NbTa2C2 (C2/c)
functional: r2SCAN meta-GGA
reflectance at 450 nm: 49 %
reflectance at 550 nm: 51 %
reflectance at 633 nm: 52 %
reflectance at 650 nm: 52 %

TaHfLaN3 (P2_1/m)
functional: r2SCAN meta-GGA
reflectance at 450 nm: 34 %
reflectance at 550 nm: 35 %
reflectance at 633 nm: 36 %
reflectance at 650 nm: 37 %

TaRbTe3 (P6_3/mmc)
functional: r2SCAN+rVV10
reflectance at 450 nm: 23 %
reflectance at 550 nm: 28 %
reflectance at 633 nm: 40 %
reflectance at 650 nm: 41 %

Ga2AuBa2 (C2/c)
functional: r2SCAN meta-GGA
reflectance at 450 nm: 48 %
reflectance at 550 nm: 48 %
reflectance at 633 nm: 51 %
reflectance at 650 nm: 51 %

GaZn5Ir4 (C2/m)
functional: r2SCAN meta-GGA
reflectance at 450 nm: 51 %
reflectance at 550 nm: 57 %
reflectance at 633 nm: 61 %
reflectance at 650 nm: 61 %

Al2Pd3 (I4/mmm)
functional: r2SCAN meta-GGA
reflectance at 450 nm: 38 %
reflectance at 550 nm: 61 %
reflectance at 633 nm: 73 %
reflectance at 650 nm: 75 %

Cu4PdY (F-43m)
functional: r2SCAN meta-GGA
reflectance at 450 nm: 56 %
reflectance at 550 nm: 50 %
reflectance at 633 nm: 50 %
reflectance at 650 nm: 50 %

BaMg10Au2 (Fmmm)
functional: r2SCAN meta-GGA
reflectance at 450 nm: 74 %
reflectance at 550 nm: 77 %
reflectance at 633 nm: 78 %
reflectance at 650 nm: 78 %